DFT results

At the r²SCAN, with faces that a learned potential relaxed and DFT didn't level, V4O [P4/nmm, No. 129] shows a nanoparticle formation energy ΔE_f at a size of 5 nm, using slab models relaxed only with a machine-learned interatomic potential of -0.705 eV per atom.